Calculated properties

According to SevenNet-l3i5 (machine-learned potential), AsCMoTa (P3m1, No. 156) has a lowest q = 0 optical phonon frequency ν_opt (minus sign if imaginary) of 94.30 cm⁻¹. At the r2SCAN level, C2VZr (P4/mmm, No. 123) shows a lowest q = 0 optical phonon frequency ν_opt (minus sign if imaginary) of -78.57 cm⁻¹. According to PBE, ordered Sc0.5Ga0.5N (P3m1, No. 156) (fixed ScAlN2 cell) has a lowest q = 0 optical phonon frequency ν_opt (minus sign if imaginary) of 142.5 cm⁻¹, an orientationally averaged electronic relative permittivity ε_r,∞ of 6.478, a n_∞ (orientational average) of 2.545 and a birefringence n_∥ − n_⊥ relative to the optic axis of -0.037. According to LDA, AgCu2Ni (P4/mmm, No. 123) has a lowest q = 0 optical phonon frequency ν_opt (minus sign if imaginary) of 135.2 cm⁻¹. At the PBE level, hcp Y (P63/mmc) shows a lowest q = 0 optical phonon frequency ν_opt (minus sign if imaginary) of 88.18 cm⁻¹. According to PBE, layered LiCoO2 (R-3m) has a lowest q = 0 optical phonon frequency ν_opt (minus sign if imaginary) of 232.5 cm⁻¹. At the revPBE level, AgAlCu (F-43m, No. 216) shows a lowest q = 0 optical phonon frequency ν_opt (minus sign if imaginary) of 160.1 cm⁻¹. According to PBEsol, AgAs2NiSr (I-4m2, No. 119) has a lowest q = 0 optical phonon frequency ν_opt (minus sign if imaginary) of 35.33 cm⁻¹.